Computed values

compound  symmetry  method  result
orthorhombic Ga2NiSc  Cmcm, no. 63  r²SCAN  unit cell volume 244.6 Å³; number of formula units Z 4
cubic uranium mononitride  -  r2SCAN+D3  unit cell volume 116.9 Å³; number of formula units Z 4
cubic NbW2  Fd-3m, no. 227  r2SCAN+rVV10  volume of the conventional unit cell (Z = 8) 417.1 Å³
tetragonal CdHgPb2Sr4  P4/mmm, no. 123  r²SCAN  unit-cell volume 266.8 Å³; number of formula units Z 1
Nb3WS4Se4  Cm  GFN1-xTB (tight binding)  conventional cell volume (Z = 2) 417.6 Å³
trigonal Au2CoCrO4  P-3m1, no. 164  r2SCAN+U  conventional cell volume 91.76 Å³; number of formula units Z 1
NbP  F-43m  GGA-PBE  conventional cell volume 173.7 Å³; number of formula units Z 4; volume per atom 21.71 Å³
ZrPd2Be  Fm-3m  r²SCAN  conventional cell volume (Z = 4) 247.2 Å³
orthorhombic MgO4Ti2  Cmcm, no. 63  r2SCAN+rVV10  volume of the conventional unit cell 271.0 Å³; number of formula units Z 4; volume per atom 9.680 Å³
triclinic CdGa8N8O16Zn15  P1, no. 1  B3LYP  unit cell volume 589.4 Å³; number of formula units Z 1; volume per atom 12.28 Å³
Ni5Ge  C2/m  MACE-MPA-0 (machine-learned potential)  volume of the conventional unit cell 269.7 Å³; number of formula units Z 4
trigonal CrPS3  P31m, no. 157  r²SCAN  unit cell volume (Z = 2) 198.8 Å³